Computed values

tetragonal In2GaBN4 (space group I-42m, No. 121) by GGA-PBEsol -> cell volume 183.6 Å³, number of formula units Z 2
tetragonal FrRb2TaTe4 (francium rubidium tantalum telluride) (space group I-42m, No. 121) by r2SCAN+rVV10 -> unit cell volume 707.0 Å³, number of formula units Z 2, volume per atom 44.19 Å³
orthorhombic Ca2CdSe3 (calcium cadmium selenide) (space group Immm, No. 71) by r2SCAN meta-GGA -> unit cell volume (Z = 2) 321.2 Å³
monoclinic NaScAs2O7 (space group C2, No. 5) by r2SCAN meta-GGA -> cell volume V (22 atoms) 287.3 Å³
tetragonal AgCdAsS3 (space group P4_322, No. 95) by HSE06 hybrid DFT -> unit cell volume (48 atoms) 1027 Å³
rhombohedral CoPt7N16 (cobalt platinum nitride) (space group R-3, No. 148) by r2SCANh -> unit-cell volume (hexagonal axes) 651.6 Å³, number of formula units Z 3
rhombohedral Mg2PdGeO6 (space group R3, No. 146) by r2SCAN+rVV10 -> volume of the conventional unit cell (hexagonal axes, Z = 3) 301.2 Å³
orthorhombic Ni-Rh-Al compound Ni3Rh3Al2 (space group Pmmm, No. 47) by r2SCAN meta-GGA -> unit-cell volume 99.27 Å³, number of atoms in the cell 8
cubic Mn3GeC (space group Pm-3m, No. 221) by r2SCAN meta-GGA -> volume of the unit cell 63.90 Å³, number of formula units Z 1
tetragonal Ta2ReRuSb2 (tantalum rhenium ruthenium antimonide) (space group I-42d, No. 122) by GGA-PBE -> volume of the unit cell 485.5 Å³, number of atoms in the cell 24
cubic ZrN by revTPSS -> conventional cell volume (Z = 4) 96.25 Å³
monoclinic SnS2O8 (space group C2/m, No. 12) by DFT-LDA -> conventional cell volume (Z = 2) 254.3 Å³